Simulation summary

compound  space group  system  theory  remark  result
amorphous Dy0.7Hf0.3O1.65/GaN interface  -  -  DFT-r2SCAN  a learned potential made the glass  density ρ of the insulating film 8.387 g cm⁻³; ε_inf (insulator) 3.843
Y2HfSi2  #127  -  DFT-r2SCAN  -  reflection dip wavelength λ_dip 620 nm; R_min at the reflectivity dip 43 %
BaLu2PdO5  #127  -  DFT-r2SCAN  -  E_form -2.92 eV/atom
La2Sb0.5Bi0.5  I4/mmm  random alloy  r2SCAN+rVV10  -  site-averaged size of the atomic-sphere spin moment on lanthanum 0.17 μ_B
Pb2ZrTiO6  Cm  -  DFT-r2SCAN  signs depend on the cell's orientation  electro-optic coefficient r42 -3.81 pm/V; electro-optic coefficient r51 3.63 pm/V; electro-optic coefficient r62 1.17 pm/V; electro-optic coefficient r21 0.48 pm/V
2D heterostructure MoO3/MoSe2  -  -  r2SCAN+rVV10  unreliable, as it has next to no gap  binding energy per unit area 12.27 meV/Å²
Sr2MnTaO6  P21/c  at 600 K  r2SCAN+U  -  phonon thermal conductivity in the a direction inside one 100 nm grain 2.0 W/(m·K); κL ∥ b (within one 100 nm grain) 2.0 W/(m·K); lattice thermal conductivity κL of an individual 100 nm crystallite along the c axis 1.9 W/(m·K)
ZrAl2  #191  -1.5% uniaxial strain along [1-100]  DFT-PBEsol  -  average volume per atom 17.5 Å³/atom
Ti3NbCN2  #44  -  MS-B86bl  doubtful: it includes the strain energy of another functional's geometry  E_form -1.13 eV/atom
CsK(NO3)2  #15  -  DFT-r2SCAN  -  me* 2.60 m_e
Ca2Pt3Sn5  #62  -  DFT-r2SCAN  -  theoretical Eg (with SOC) 0.00 eV
BaAsO3  #225  -  DFT-r2SCAN  -  average volume per atom 13.1 Å³/atom
TlUSbO6  #74  -  DFT-r2SCAN  -  effective electron mass in the b direction 11 m_e; electron effective mass along the a axis 20 m_e
Sr3Au2Sn7  #10  119Sn Mössbauer parameters  DFT-r2SCAN  -  average Mössbauer isomer shift (IS) referenced to CaSnO3 or SnO2 2.33 mm/s
MgPdO3  #161  -  DFT-r2SCAN  -  first moment of the normalized magnesium partial phonon density of states 345 cm-1; first moment of the normalized palladium partial phonon density of states 254 cm-1; first moment of the normalized oxygen partial phonon density of states 478 cm-1
NaCd2InS4  Amm2  -  DFT-PBEsol  -  median energy of optical excitations 5.053 eV; energy difference ΔE with respect to the I-42m ordered configuration 76.41 meV per atom
ScMoSi  #62  -  isotropic Eliashberg theory in PBEsol  -  superconducting Tc within the isotropic approximation to Eliashberg theory 0.0 K
SrCuBi  #187  Sb on the Bi site, 1 in 8  DFT-r2SCAN  -  a 4.564 Å; c-axis lattice parameter 4.632 Å; average distance from the dopant site to its 3 nearest neighbors 2.568 Å; lattice volume change on a per-atom basis -0.780 %
PrYbSe3  #63  at 600 K  r2SCAN+rVV10  -  frequency at which the normalised accumulated lattice thermal conductivity for 100 nm crystallites reaches 50% 52 cm-1; frequency at which the normalised accumulated lattice thermal conductivity for 100 nm crystallites reaches 90% 129 cm-1
Pd2AuBi  #225  -  r2SCAN+rVV10  -  mean energy for a set of vacant lattice sites 0.44 eV
KPdF5  C2/c  -  DFT-r2SCAN  -  E_form -1.98 eV/atom
Sr2Ag2In  #15  (010) surface, 9.1 Å film  DFT-PBEsol  -  ⟨dNN⟩ 2.954 Å; slab thickness d between the centres of the outermost atoms 7.766 Å; closest atom–atom distance 2.735 Å
Zn2InBi2  #139  on the lattice of Zn2InSb2  DFT-r2SCAN  -  mean density of states in a window of roughly ±0.2 eV centred on EF 0.337 states/eV per atom
Mg3Si2O5(OH)4  #185  -  r2SCAN+rVV10  -  exfoliation energy normalised by in-plane area 36.7 meV/Å²; exfoliation energy 50 meV per atom; exfoliation energy E_exf with the layer frozen at its bulk geometry 49.1 meV/Å²; work function difference ΔΦ between the two faces of the monolayer 3.76 eV; overall nucleus-to-nucleus thickness of the 2D sheet 5.25 Å